Simulation summary

Formula & Symmetry & System & Method & Remark & Result \\
\hline
Ag$_3$SbCl$_8$ & C222, No. 21 & - & r2SCAN+rVV10 & - & average Bader charge of Ag 0.61 e; average Bader charge of Sb 2.31 e; average Bader charge of Cl -0.52 e \\
SrNiZnAl$_2$ & I4mm, No. 107 & - & HSEsol & - & frequency of the lowest Γ-point optical mode (negative values denote imaginary frequencies) 116.0 cm^-1 \\
KAg$_2$AsO$_4$ & I$\bar{4}$2m, No. 121 & - & r2SCAN shifted to the HSE06 gap & - & ordinary refractive index at 589 nm 1.95; refractive index along the c axis at 589 nm 1.91 \\
CsYZnSe3 & Cmcm & at 300 K & r2SCAN+rVV10 & - & cubic anharmonic force as a percentage of the harmonic force at classical thermal displacements 20; four-phonon scattering as a percentage of all scattering of heat-carrying phonons 12; 100 × κ$_C$/(κ$_P$ + κ$_C$) 6 \\
HfVW & Imma, No. 74 & - & r2SCAN & - & mean atoms-in-molecules (AIM) basin volume for Hf 15.1 Å³; mean atoms-in-molecules (AIM) basin volume for V 13.4 Å³; mean atoms-in-molecules (AIM) basin volume for W 22.8 Å³ \\
MnS3O9 & Cc & - & r2SCAN+U and HSE06 & - & C44 13.5 GPa; C55 12.2 GPa; C66 8.9 GPa; C15 2.2 GPa; C25 3.8 GPa; C35 4.3 GPa \\
C$_{13}$H$_{13}$NOS & P2$_1$, No. 4 & - & r2SCAN+rVV10 & - & principal EFG component V$_{zz}$ at the O site -12.9 ×10²¹ V/m²; asymmetry parameter η of the O EFG tensor 0.38; O quadrupolar coupling magnitude 7.97 MHz; highest-frequency O NQR line 2.33 MHz; principal EFG component V$_{zz}$ at the N site -7.82 ×10²¹ V/m²; asymmetry parameter η of the N EFG tensor 0.03 \\
AlN & - & Hf migration by the vacancy mechanism, wurtzite, on Al's site, paired with a vacancy of Al, charge -2 & RPA+ on HSE06's orbitals & this method missed its lab check & barrier to long-range migration in 3D 3.00 eV \\